Simulation summary

Calculations on MgInTe₂ (space group R-3m) with r²SCAN+rVV10 (remark: metallic, and in good metals electrons carry most of the heat) yield a Pugh's ductility index (B/G) of 1.76, a P-wave velocity VP of 3.87 km s⁻¹, a transverse sound velocity of 2.20 km s⁻¹, a vm of 2.44 km s⁻¹, a T_Debye of 240 K and a minimum lattice thermal conductivity of 0.50 W/(m K). Calculations on Ca3Ru2Zn9 (space group Immm) with r2SCAN (remark: metallic, and in good metals electrons carry most of the heat) yield a Pugh's ductility index (B/G) of 2.09, a P-wave velocity VP of 4.22 km s⁻¹, a transverse sound velocity of 2.28 km s⁻¹, a vm of 2.55 km s⁻¹, a T_Debye of 290 K and a minimum lattice thermal conductivity of 0.71 W/(m K). Calculations on Ti₃FeRu₄ (space group P4/mmm) with r2SCAN (remark: metallic, and in good metals electrons carry most of the heat) yield a Pugh's ductility index (B/G) of 1.99, a P-wave velocity VP of 6.56 km s⁻¹, a transverse sound velocity of 3.60 km s⁻¹, a vm of 4.01 km s⁻¹, a T_Debye of 494 K and a minimum lattice thermal conductivity of 1.3 W/(m K). Calculations on Ta₄CoP (space group I422) with r2SCAN (remark: metallic, and in good metals electrons carry most of the heat) yield a Pugh's ductility index (B/G) of 1.73, a P-wave velocity VP of 5.45 km s⁻¹, a transverse sound velocity of 3.12 km s⁻¹, a vm of 3.47 km s⁻¹, a T_Debye of 415 K and a minimum lattice thermal conductivity of 1.1 W/(m K). With r2SCAN, we obtain for Cr2NiPt6 (space group Fmmm) (remark: metallic, and in good metals electrons carry most of the heat) a Pugh's ductility index (B/G) of 2.24, a P-wave velocity VP of 4.61 km s⁻¹, a transverse sound velocity of 2.44 km s⁻¹, a vm of 2.73 km s⁻¹, a T_Debye of 334 K and a minimum lattice thermal conductivity of 0.90 W/(m K). With r2SCAN, we obtain for AgCrTiS₄ (space group Cm) a Pugh's ductility index (B/G) of 2.79, a P-wave velocity VP of 4.59 km s⁻¹, a transverse sound velocity of 2.26 km s⁻¹, a vm of 2.54 km s⁻¹, a T_Debye of 284 K and a minimum lattice thermal conductivity of 0.71 W/(m K). Calculations on Li2Ti6O13 (space group C2/m) with r2SCAN yield a Pugh's ductility index (B/G) of 3.42, a P-wave velocity VP of 7.77 km s⁻¹, a transverse sound velocity of 3.57 km s⁻¹, a vm of 4.02 km s⁻¹, a T_Debye of 517 K and a minimum lattice thermal conductivity of 1.5 W/(m K). With r2SCAN, we obtain for Tl₂CuAsO₄ (space group P2₁) a Pugh's ductility index (B/G) of 2.21, a P-wave velocity VP of 2.18 km s⁻¹, a transverse sound velocity of 1.16 km s⁻¹, a vm of 1.30 km s⁻¹, a T_Debye of 148 K and a minimum lattice thermal conductivity of 0.37 W/(m K). With r2SCAN, we obtain for MgRuIr₂ (space group P4/mmm) (remark: metallic, and in good metals electrons carry most of the heat) a Pugh's ductility index (B/G) of 1.66, a P-wave velocity VP of 5.28 km s⁻¹, a transverse sound velocity of 3.05 km s⁻¹, a vm of 3.39 km s⁻¹, a T_Debye of 413 K and a minimum lattice thermal conductivity of 1.1 W/(m K). With r2SCAN, we obtain for Li₂Sn₅ (space group P4/mbm) (remark: metallic, and in good metals electrons carry most of the heat) a Pugh's ductility index (B/G) of 2.79, a P-wave velocity VP of 3.38 km s⁻¹, a transverse sound velocity of 1.66 km s⁻¹, a vm of 1.87 km s⁻¹, a T_Debye of 194 K and a minimum lattice thermal conductivity of 0.45 W/(m K). Calculations on GdBiO₃ (space group R-3) with r2SCAN yield a Pugh's ductility index (B/G) of 2.06, a P-wave velocity VP of 3.77 km s⁻¹, a transverse sound velocity of 2.05 km s⁻¹, a vm of 2.29 km s⁻¹, a T_Debye of 271 K and a minimum lattice thermal conductivity of 0.69 W/(m K). Calculations on BaSbAs2 (space group C2/m) with r²SCAN+rVV10 yield a Pugh's ductility index (B/G) of 1.59, a P-wave velocity VP of 3.53 km s⁻¹, a transverse sound velocity of 2.07 km s⁻¹, a vm of 2.29 km s⁻¹, a T_Debye of 220 K and a minimum lattice thermal conductivity of 0.45 W/(m K). Calculations on Sc₂Cu₂In (space group P4/mbm) with r2SCAN (remark: metallic, and in good metals electrons carry most of the heat) yield a Pugh's ductility index (B/G) of 1.89, a P-wave velocity VP of 5.09 km s⁻¹, a transverse sound velocity of 2.84 km s⁻¹, a vm of 3.16 km s⁻¹, a T_Debye of 360 K and a minimum lattice thermal conductivity of 0.88 W/(m K). With r²SCAN+rVV10, we obtain for AgAl5Se8 (space group P-42m) a Pugh's ductility index (B/G) of 2.15, a P-wave velocity VP of 3.99 km s⁻¹, a transverse sound velocity of 2.14 km s⁻¹, a vm of 2.39 km s⁻¹, a T_Debye of 245 K and a minimum lattice thermal conductivity of 0.55 W/(m K). Calculations on CaMgNi₂In₄ (space group Amm2) with r2SCAN (remark: metallic, and in good metals electrons carry most of the heat) yield a Pugh's ductility index (B/G) of 2.16, a P-wave velocity VP of 4.19 km s⁻¹, a transverse sound velocity of 2.24 km s⁻¹, a vm of 2.50 km s⁻¹, a T_Debye of 274 K and a minimum lattice thermal conductivity of 0.65 W/(m K). Calculations on GdRhZn (space group Pnma) with r2SCAN (remark: metallic, and in good metals electrons carry most of the heat) yield a Pugh's ductility index (B/G) of 3.40, a P-wave velocity VP of 3.94 km s⁻¹, a transverse sound velocity of 1.81 km s⁻¹, a vm of 2.04 km s⁻¹, a T_Debye of 228 K and a minimum lattice thermal conductivity of 0.59 W/(m K). With r²SCAN+U, we obtain for BaMn(BO3)2 (space group R-3) a Pugh's ductility index (B/G) of 2.36, a P-wave velocity VP of 6.44 km s⁻¹, a transverse sound velocity of 3.35 km s⁻¹, a vm of 3.75 km s⁻¹, a T_Debye of 490 K and a minimum lattice thermal conductivity of 1.4 W/(m K). Calculations on ZrNiIrIn (space group F-43m) with r2SCAN yield a Pugh's ductility index (B/G) of 3.18, a P-wave velocity VP of 4.70 km s⁻¹, a transverse sound velocity of 2.21 km s⁻¹, a vm of 2.49 km s⁻¹, a T_Debye of 291 K and a minimum lattice thermal conductivity of 0.78 W/(m K). Calculations on antifluorite K₂PtCl₆ (space group Fm-3m) with r²SCAN+rVV10 yield a Pugh's ductility index (B/G) of 1.89, a P-wave velocity VP of 3.21 km s⁻¹, a transverse sound velocity of 1.79 km s⁻¹, a vm of 1.99 km s⁻¹, a T_Debye of 203 K and a minimum lattice thermal conductivity of 0.44 W/(m K). With r2SCAN, we obtain for Pd₄AgTe (space group P2₁/m) (remark: metallic, and in good metals electrons carry most of the heat) a Pugh's ductility index (B/G) of 3.49, a P-wave velocity VP of 3.71 km s⁻¹, a transverse sound velocity of 1.69 km s⁻¹, a vm of 1.90 km s⁻¹, a T_Debye of 220 K and a minimum lattice thermal conductivity of 0.59 W/(m K). Calculations on CuScSnS₄ (space group Imma) with r2SCAN yield a Pugh's ductility index (B/G) of 2.19, a P-wave velocity VP of 5.57 km s⁻¹, a transverse sound velocity of 2.97 km s⁻¹, a vm of 3.32 km s⁻¹, a T_Debye of 362 K and a minimum lattice thermal conductivity of 0.86 W/(m K). With r²SCAN+rVV10, we obtain for Ag₂HgGeTe₃Se (space group Cm) a Pugh's ductility index (B/G) of 3.22, a P-wave velocity VP of 2.87 km s⁻¹, a transverse sound velocity of 1.34 km s⁻¹, a vm of 1.51 km s⁻¹, a T_Debye of 145 K and a minimum lattice thermal conductivity of 0.32 W/(m K). With r2SCAN, we obtain for LaZn4Ga2 (space group Cmmm) (remark: metallic, and in good metals electrons carry most of the heat) a Pugh's ductility index (B/G) of 1.88, a P-wave velocity VP of 4.40 km s⁻¹, a transverse sound velocity of 2.45 km s⁻¹, a vm of 2.73 km s⁻¹, a T_Debye of 310 K and a minimum lattice thermal conductivity of 0.75 W/(m K). With r2SCAN, we obtain for La₂Ir₃Ge (space group R-3m) (remark: metallic, and in good metals electrons carry most of the heat) a Pugh's ductility index (B/G) of 4.75, a P-wave velocity VP of 3.87 km s⁻¹, a transverse sound velocity of 1.57 km s⁻¹, a vm of 1.78 km s⁻¹, a T_Debye of 198 K and a minimum lattice thermal conductivity of 0.55 W/(m K). Calculations on La2Ta3O8S2 (space group Pnnm) with r2SCAN yield a Pugh's ductility index (B/G) of 2.13, a P-wave velocity VP of 5.69 km s⁻¹, a transverse sound velocity of 3.06 km s⁻¹, a vm of 3.41 km s⁻¹, a T_Debye of 413 K and a minimum lattice thermal conductivity of 1.1 W/(m K). Calculations on TiTaCo2Ir2Zn2 (space group P-4m2) with r2SCAN (remark: metallic, and in good metals electrons carry most of the heat) yield a Pugh's ductility index (B/G) of 2.80, a P-wave velocity VP of 4.91 km s⁻¹, a transverse sound velocity of 2.41 km s⁻¹, a vm of 2.71 km s⁻¹, a T_Debye of 337 K and a minimum lattice thermal conductivity of 0.95 W/(m K). Calculations on BaNiCuP₂ (space group I-4m2) with r2SCAN (remark: metallic, and in good metals electrons carry most of the heat) yield a Pugh's ductility index (B/G) of 1.88, a P-wave velocity VP of 4.73 km s⁻¹, a transverse sound velocity of 2.64 km s⁻¹, a vm of 2.94 km s⁻¹, a T_Debye of 329 K and a minimum lattice thermal conductivity of 0.79 W/(m K). Calculations on YCuAl₄Ge₂ (space group R-3m) with r2SCAN (remark: metallic, and in good metals electrons carry most of the heat) yield a Pugh's ductility index (B/G) of 1.42, a P-wave velocity VP of 6.23 km s⁻¹, a transverse sound velocity of 3.75 km s⁻¹, a vm of 4.15 km s⁻¹, a T_Debye of 465 K and a minimum lattice thermal conductivity of 1.1 W/(m K). With r2SCAN, we obtain for Mg2PtGa3 (space group P63/mmc) (remark: metallic, and in good metals electrons carry most of the heat) a Pugh's ductility index (B/G) of 2.31, a P-wave velocity VP of 4.60 km s⁻¹, a transverse sound velocity of 2.41 km s⁻¹, a vm of 2.69 km s⁻¹, a T_Debye of 314 K and a minimum lattice thermal conductivity of 0.80 W/(m K). Calculations on BaSn₂Bi (space group Cmcm) with r²SCAN+rVV10 (remark: metallic, and in good metals electrons carry most of the heat) yield a Pugh's ductility index (B/G) of 2.79, a P-wave velocity VP of 2.69 km s⁻¹, a transverse sound velocity of 1.33 km s⁻¹, a vm of 1.49 km s⁻¹, a T_Debye of 136 K and a minimum lattice thermal conductivity of 0.28 W/(m K). Calculations on NiRu₂Pt₈ (space group C2/m) with r2SCAN (remark: metallic, and in good metals electrons carry most of the heat) yield a Pugh's ductility index (B/G) of 2.58, a P-wave velocity VP of 4.59 km s⁻¹, a transverse sound velocity of 2.32 km s⁻¹, a vm of 2.60 km s⁻¹, a T_Debye of 317 K and a minimum lattice thermal conductivity of 0.86 W/(m K). With r2SCAN, we obtain for Ta₃Ge (space group P4₂/n) (remark: metallic, and in good metals electrons carry most of the heat) a Pugh's ductility index (B/G) of 2.57, a P-wave velocity VP of 4.68 km s⁻¹, a transverse sound velocity of 2.37 km s⁻¹, a vm of 2.65 km s⁻¹, a T_Debye of 306 K and a minimum lattice thermal conductivity of 0.78 W/(m K).